{"compound": "scheelite-type DyNbO4", "system": "Dy-site Zr, in the growth environment that most promotes this defect", "method": "r2SCAN with HSE06 band edges", "remark": "further charges may be stable", "defect formation energy E^f for a mid-gap Fermi level [eV]": -1.09}
{"compound": "rhombohedral CdLa2MnO6", "space_group": "R-3, #148", "system": "cell parameters taken from MgLa2MnO6", "method": "HSE06", "net spin moment [μB/atom]": 0.30}
{"compound": "triclinic BiCuMo2O8", "space_group": "P1, #1", "method": "r2SCAN", "remark": "signs depend on the cell's orientation", "NLO coefficient d11 [pm/V]": -45.8, "NLO coefficient d16 [pm/V]": 38.8, "NLO coefficient d31 [pm/V]": 15.2, "NLO coefficient d12 [pm/V]": 15.1, "NLO coefficient d22 [pm/V]": -11.2, "NLO coefficient d32 [pm/V]": -8.45}
{"compound": "monoclinic K2CoCl4", "space_group": "P21/c, #14", "method": "r2SCAN+U+rVV10", "shear elastic modulus [GPa]": 8.2, "E-modulus [GPa]": 21.6, "negative ratio of transverse to axial strain": 0.31, "crystal density [g/cm^3]": 2.42, "K [GPa]": 18.5, "elastic anisotropy (universal index)": 0.47}
{"compound": "tetragonal K2InH5", "space_group": "P4/mmm, #123", "method": "vdW-DF3-opt1", "volume per atom [Å³/atom]": 17.0}
{"compound": "cubic ZrCd3", "space_group": "Pm-3m, #221", "method": "r2SCAN", "Fermi-level density of states [per eV per atom]": 0.73}
{"compound": "orthorhombic ZnAlVO4", "space_group": "Imma, #74", "method": "r2SCAN+U shifted to the HSE06 gap", "static refractive index n(0)": 1.94, "ε_inf": 3.75, "RI at 589 nm": 2.00, "birefringence in the long-wavelength limit": 0.146, "refractive-index anisotropy at 589 nm": 0.223, "V_d": 13}
{"compound": "orthorhombic NiFe2SiO6", "space_group": "Pnma, #62", "method": "r2SCAN+U", "formation energy [eV/atom]": -1.96}
{"compound": "Cs2TiSe3", "space_group": "Cmcm", "method": "PBEsol", "remark": "without LO-TO splitting", "ω_max(Γ) [cm^-1]": 352}
{"compound": "rhombohedral K2TlAlF6", "space_group": "R-3, #148", "method": "r2SCAN", "formation energy relative to the convex hull [meV per atom]": 29, "cohesive energy per atom [eV/atom]": 4.44, "crystal density [g/cm^3]": 4.27, "spin-orbit-corrected formation energy per atom [eV/atom]": -3.159}
{"compound": "Ag2Li2MoO4", "space_group": "C2/m", "system": "on the lattice of Na2Li2MoO4", "method": "PBEsol", "mean nearest-neighbor separation [Å]": 2.054, "mean bond length between the Ag site and its 5 nearest neighbours [Å]": 2.619}
{"compound": "chalcopyrite ZnSnP2", "space_group": "I-42d", "system": "+1.6% biaxial strain in the (100) plane", "method": "GLLB-SC", "computed direct band gap [eV]": 1.357, "experimental value": "unstrained ZnSnP2 (chalcopyrite, I-42d): band gap 1.66 eV (at Γ)"}
{"compound": "KMgTiCl6", "space_group": "C2/c", "system": "at 300 K", "method": "r2SCAN+U+rVV10", "lattice thermal conductivity along the a axis within a single 100 nm grain [W/m·K]": 1.2, "lattice thermal conductivity along the b axis within a single 100 nm grain [W/m·K]": 1.1, "phonon thermal conductivity in the c direction inside one 100 nm grain [W/m·K]": 0.51}
{"compound": "orthorhombic Cu2Au5Al", "space_group": "Pbam, #55", "method": "r2SCAN", "average imaginary part of the interband relative permittivity (800–2500 nm)": 35}
{"compound": "trigonal Zr2TiSn2Se10", "space_group": "P3m1, #156", "system": "neutral antisite Ti on the Zr sublattice (site 2 of 2), 45-atom supercell, referenced to the pure elements", "method": "HSE06+D3(BJ)", "remark": "doubtful: it includes the strain energy of another functional's geometry", "formation energy [eV]": 1.11}
{"compound": "rhombohedral AlMoF6", "space_group": "R32, #155", "method": "r2SCAN+U+rVV10", "four-phonon scattering fraction for heat-carrying modes at room temperature from the Boltzmann transport equation with r2SCAN+U [%]": 8.2, "phonon mean free path at 50% cumulative lattice thermal conductivity at room temperature (BTE, r2SCAN+U) [nm]": 35.7}
{"compound": "rhombohedral BN", "system": "-1% uniaxial deformation along [11-20]", "method": "rev-vdW-DF2", "energy difference ΔE with respect to the unstrained lattice [meV per atom]": 2.405, "uniaxial normal stress (compression negative) [GPa]": -8.569}
{"compound": "rhombohedral KInCr2O8", "space_group": "R-3, #148", "method": "r2SCAN", "DOS effective mass m_d* of the conduction band [m_e]": 8.1, "electron effective density of states (Nc) at room temperature [cm^-3]": 5.7e+20, "energy of the next conduction band above the lowest one [eV]": 0.19, "hole effective mass [m_e]": 7.4, "valence-band density-of-states effective mass [m_e]": 16, "effective density of states in the valence band at room temperature [cm^-3]": 1.6e+21}
{"compound": "tetragonal Co2HfSi2", "space_group": "I4/mmm, #139", "system": "(100) plane strained biaxially by -1.5%", "method": "HSE06", "volume per atom [Å³/atom]": 12.7}
{"compound": "monoclinic AgGe13Si17P", "space_group": "Pm, #6", "method": "r2SCAN", "formation energy [eV/atom]": 0.05}
{"compound": "Pm-3m RuAl(110) deposited on P-31m SrSb2O6(10-11)", "method": "r2SCAN+rVV10 with HSE06 band edges", "remark": "this method failed a lab check: a barrier's change between two metals on one substrate", "n-type Schottky barrier [eV]": 0.43, "p-type Schottky barrier [eV]": 4.43}
{"compound": "cubic V6FeNi", "space_group": "Pm-3, #200", "method": "r2SCAN", "elongation at peak tensile stress [%]": 20, "ideal tensile strength along ⟨100⟩ [GPa]": 27.9}
{"compound": "rhombohedral Na2LiWO3F3", "space_group": "R3, #146", "method": "HSE06", "electron band mass [m_e]": 2.82}
{"compound": "orthorhombic Eu3Ag2In9", "space_group": "Immm, #71", "method": "r2SCAN", "relative change in magnetic moment per unit volumetric strain, (dM/M)/(dV/V)": 0.01, "K [GPa]": 50.1}
{"compound": "monoclinic RbYSi2O6", "space_group": "C2/c, #15", "method": "r2SCAN", "Bader partial charge averaged over Rb sites [e]": 0.85, "Bader partial charge averaged over Y sites [e]": 2.30, "Bader partial charge averaged over Si sites [e]": 3.32, "Bader partial charge averaged over O sites [e]": -1.63}
{"compound": "F-43m GaP(110) on Cmcm BaZnOS(110)", "method": "r2SCAN+rVV10 with HSE06 band edges", "band offset VBM(GaP) − VBM(BaZnOS) [eV]": 0.736, "band offset CBM(GaP) − CBM(BaZnOS) [eV]": -0.429}
{"compound": "La3Ir7Pd2", "space_group": "R-3m", "method": "r2SCAN", "elastic constant C11 [GPa]": 279, "elastic constant C12 [GPa]": 179, "elastic constant C13 [GPa]": 128, "elastic constant C33 [GPa]": 305, "elastic constant C44 [GPa]": 57.2, "elastic constant C14 [GPa]": 16.8}
{"compound": "tetragonal Y2HfRh5Ga2", "space_group": "P4/mbm, #127", "method": "r2SCAN", "product of resistivity and electron mean free path along the least favourable axis [×10⁻¹⁶ Ω m²]": 48.8}
{"compound": "monoclinic K2Zn3(SeO3)4", "space_group": "C2/c, #15", "method": "r2SCAN", "average QTAIM atomic volume of K [Å³]": 20.4, "average QTAIM atomic volume of Zn [Å³]": 10.6, "average QTAIM atomic volume of Se [Å³]": 16.2, "average QTAIM atomic volume of O [Å³]": 16.5}
{"compound": "monoclinic CsRbMnCl4", "space_group": "P21/m, #11", "method": "r2SCAN+U+rVV10", "energy offset ΔE to the next same-spin valence band [eV]": 0.19}
{"compound": "Ca2RuSi2", "space_group": "C2/m", "method": "r2SCAN", "elastic constant C44 [GPa]": 54.0, "elastic constant C55 [GPa]": 40.9, "elastic constant C66 [GPa]": 54.8, "elastic constant C15 [GPa]": -14.4, "elastic constant C25 [GPa]": 4.5, "elastic constant C35 [GPa]": -5.1}
{"compound": "orthorhombic Mg6Pd3Ga", "space_group": "Cmc21, #36", "method": "r2SCAN", "Pd 4d projected DOS at the Fermi level (states/eV per Pd atom)": 0.11, "Ga 4s projected DOS at the Fermi level (states/eV per Ga atom)": 0.056, "Ga 4p projected DOS at the Fermi level (states/eV per Ga atom)": 0.57}